First-principles data

compound, symmetry, functional, result
In4TeSe2S, P3m1, PBE+D3(BJ), cell volume 238.8 Å³; number of formula units Z 1; volume per atom 29.85 Å³
Sn2STe, #6, DFT (PBE), cell volume 125.7 Å³; number of formula units Z 1
ScTi3Ni8, #160, r2SCAN meta-GGA, cell volume (hexagonal axes) 451.6 Å³; number of atoms in the cell 36
NbPt, #38, r2SCAN meta-GGA, cell volume (Z = 6) 199.1 Å³; volume per atom 16.59 Å³
SrCaSn, #216, r2SCAN meta-GGA, cell volume 471.6 Å³; number of formula units Z 4
TiPtPd2, #123, HSE06 hybrid DFT, cell volume 58.95 Å³; number of formula units Z 1; volume per atom 14.74 Å³
VZn5, #65, r2SCAN meta-GGA, cell volume 165.2 Å³; number of formula units Z 2; volume per atom 13.77 Å³
sarcopside-type Ni3P2O8, #14, PET-OMat-S (machine-learned potential), cell volume (Z = 2) 286.5 Å³
ZrAuGa, #216, r2SCAN+D3(BJ)-ATM, cell volume 243.8 Å³; number of formula units Z 4
Ti2Tl, I4/mmm, rSCAN, cell volume (6 atoms) 112.1 Å³; volume per atom 18.69 Å³
WSeS, #187, CHGNet 0.3.0+D3(BJ) (machine-learned potential), cell volume 226.0 Å³; number of formula units Z 4
Sc4AsTe3, #139, r2SCAN+rVV10, cell volume 385.4 Å³; number of formula units Z 2; volume per atom 24.09 Å³
Li2TaNbO6, #146, r2SCAN meta-GGA, "cell volume (hexagonal axes, 30 atoms) 316.1 Å³"
MoNi5, P-62m, r2SCAN meta-GGA, cell volume (Z = 1) 67.05 Å³; volume per atom 11.17 Å³
TiRuIrSn, #119, OFR2, cell volume (8 atoms) 123.5 Å³
Al3C2N, #10, r2SCAN meta-GGA, cell volume 531.4 Å³; number of atoms in the cell 48; volume per atom 11.07 Å³
HfWTi2O8, #21, DFT (PBEsol), cell volume 296.5 Å³; number of formula units Z 2
LiAg2PS4, #82, r2SCAN meta-GGA, cell volume 332.3 Å³; number of formula units Z 2
rock salt SrS, -, DFT-LDA, cell volume (Z = 4) 206.4 Å³
Ta2V5, #139, rMS-RPBEl, cell volume 206.0 Å³; number of formula units Z 2
Rb2PdBrF3, #38, r2SCAN meta-GGA, cell volume 316.0 Å³; number of formula units Z 2
LaYSeTe, #160, PET-MAD-S 1.6 (machine-learned potential), "cell volume (hexagonal axes, 12 atoms) 346.3 Å³"
Ti3SSe5, Cm, rev-vdW-DF2, cell volume (18 atoms) 378.4 Å³
Hf2PdN, #160, BLYP, cell volume (hexagonal axes) 191.1 Å³; number of atoms in the cell 12